First-principles data

crystal & space group & system & functional & remark & result \\
\hline
OsBr6F2 & P21/c & - & r2SCAN+rVV10 & - & nearest neighbours (Os–F) 1.89 Å; nearest neighbours (Os–Br) 2.48 Å; nearest neighbours (Br–Br) 2.51 Å \\
trigonal MgCl$_2$(0001) grown on tetragonal InGaP$_2$(100) [zincblende (110)] & - & - & r2SCAN+rVV10 & - & work of separation 0.168 J/m²; shortest distance across 3.43 Å; interface dipole -0.134 eV \\
tetragonal Mg2 Rh1 & I4/mmm & - & the learned potential PET-MAD, at DFT's structures & - & formation energy by a learned potential -0.433 eV per atom \\
BeCu2SnSe3S & P1 & - & DFT-PBEsol & - & transverse speed of sound in a polycrystal 2.417 km/s; elastic Debye temperature 295.3 K \\
hexagonal Ga1 Lu1 O3 & P6$_3$cm & calculated at 300 K & DFT-r2SCAN & - & frequency below which heat is carried (50%) 53 cm-1; frequency below which heat is carried (90%) 130 cm-1 \\
SrHf(PO4)2 & C2/c & - & DFT-r2SCAN & - & quadrupole coupling size (Hf) 1631 MHz; highest NQR line (Hf) 344 MHz; field gradient Vzz (P) -3.03 ×10²¹ V/m²; field gradient's asymmetry (P) 0.17 \\
rhombohedral Pt2 Rb1 S3 & R$\bar{3}$m & F$_{\mathrm{S}}$ center & r2SCAN with HSE06 band edges & - & zero phonon line (electron capture at charge +1) 1.12 eV; relaxation energy (electron capture at charge +1) 0.46 eV; mean phonon energy (electron capture at charge +1) 25 meV; lower bound on the Huang Rhys factor (electron capture at charge +1) 18.2; classical barrier to nonradiative capture (electron capture at charge +1) 0.24 eV; emission peak if radiative (electron capture at charge +1) 0.66 eV \\
rhombohedral Nd1 Se2 Tl1 & R$\bar{3}$m & - & DFT-HSE06 & - & undoped Seebeck coefficient with scattering by density of states (900 K) 893 μV/K \\
MgSnSb2 & I-42d & at 300 K & r2SCAN+rVV10 & - & median free path (heat carriers) 340 nm; median speed (heat carriers) 1.8 km/s; median lifetime (heat carriers) 150 ps \\
tetragonal Ba2 O4 Ti1 & I4/mmm & - & DFT-r2SCAN & has imaginary modes; without LO-TO splitting & top optical phonon 519 cm-1 \\
monoclinic H10 Mg3 Sr2 & C2/m & - & DFT-r2SCAN & - & gap slope with pressure 5.8 meV/GPa; calculated gap slope with log volume -0.26 eV; calculated least direct gap slope with log volume -1.18 eV; hydrostatic bulk modulus 44.5 GPa \\
SnOF2 & Pca21 & - & r2SCAN and r2SCAN+rVV10 & signs depend on the cell's orientation & electrons' part of the Pockels coefficient (r23) 0.43 pm/V; electrons' part of the Pockels coefficient (r13) -0.06 pm/V; electrons' part of the Pockels coefficient (r33) -1.37 pm/V; electrons' part of the Pockels coefficient (r42) 0.37 pm/V; electrons' part of the Pockels coefficient (r51) -0.07 pm/V \\